According to PET-OMat-S (machine-learned potential), MnSnPb [Ima2] (remark: without LO-TO splitting) has a top optical phonon of 191 cm-1.
According to r2SCAN meta-GGA, TaRhPt2 [I4/mmm] has a mean Bader basin volume (Ta) of 11.9 Å³, a mean Bader basin volume (Rh) of 14.8 Å³ and a mean Bader basin volume (Pt) of 17.0 Å³.
At the DFT (PBEsol) level, Ca2Pd3As [R-3m] shows a lowest optical phonon at the zone centre (negative if imaginary) of 81.73 cm⁻¹.
At the HSE06 + SOC level, free holes in lithium cadmium borate [P-1] shows a Seebeck coefficient at 600 K (doping 1e+18 per cm³) of 822 μV/K, a Seebeck coefficient at 600 K (doping 1e+19 per cm³) of 623 μV/K, a Seebeck coefficient at 600 K (doping 1e+20 per cm³) of 425 μV/K and a Seebeck coefficient at 600 K (doping 1e+21 per cm³) of 225 μV/K.
According to r2SCAN meta-GGA, Sc5AlGaN7 [R3m] has a density of 4.642 g/cm³, a mean distance to the nearest neighbour of 2.194 Å, a lattice constant a of 3.123 Å, a lattice constant c of 53.32 Å and a mean distance from the Al site to its 6 nearest neighbours of 2.124 Å.
At the r2SCAN meta-GGA level, YScSb [P4/nmm] shows an electrons per atom (filled shells, Sb 5p) of 3.9 and a band centre from the Fermi level (filled shells, Sb 5p) of -3.24 eV.
According to r²SCAN+rVV10, Tl3In2I5 [C2/m] has an electrons per atom (filled shells, Tl 6s) of 2.0, a band centre from the valence band top (filled shells, Tl 6s) of -4.78 eV, an electrons per atom (filled shells, Tl 6p) of 0.9, an electrons per atom (filled shells, In 5s) of 1.9, a band centre from the valence band top (filled shells, In 5s) of -3.06 eV and an electrons per atom (filled shells, In 5p) of 1.0.
At the r²SCAN+U shifted to the HSE06 gap level, Cs2LiCeF6 [Fm-3m] shows a refractive index at long wavelengths of 1.51, an electronic permittivity of 2.28, a refractive index at 589 nm of 1.52, a Abbe number of 97, an onset of direct absorption at 1 per μm of 6.62 eV and a calculated onset above band gap of 1.54 eV.
According to SevenNet-0 (machine-learned potential), La2Pd4Ga3Si [P-4m2] has a bulk modulus of 98 GPa.
According to r²SCAN + SOC, n-type carriers in SrBr2·H2O [Pnma] has a Seebeck coefficient at 300 K (doping 1e+18 per cm³) of -349 μV/K, a Seebeck coefficient at 300 K (doping 1e+19 per cm³) of -165 μV/K and a Seebeck coefficient at 300 K (doping 1e+20 per cm³) of -46 μV/K.
According to r²SCAN+rVV10, HfGeS3 [Pnma] has a rms displacement at 298 K (Hf, a) of 0.125 Å, a rms displacement at 298 K (Hf, b) of 0.079 Å, a rms displacement at 298 K (Hf, c) of 0.116 Å, a rms displacement at 298 K (Ge, a) of 0.161 Å, a rms displacement at 298 K (Ge, b) of 0.133 Å and a rms displacement at 298 K (Ge, c) of 0.189 Å.
At the r²SCAN + SOC level, ZnSb2 [P2_1/c] (remark: The undoped crystal's own electrons and holes change the coefficient by 10 μV/K or more up to 10¹⁸ per cm³ at 600 K and up to 10¹⁹ at 900 K, and the second set's often at heavier doping and lower temperature too. Those values hang on the gap, and on giving electrons and holes the same relaxation time. r2SCAN usually makes a gap too narrow. HSE06 gives these bands a gap of 0.80 eV) shows a undoped carriers of each sign (300 K) of 3.1e+14 per cm³, a undoped carriers of each sign (600 K) of 2.2e+17 per cm³ and a undoped carriers of each sign (900 K) of 2.8e+18 per cm³.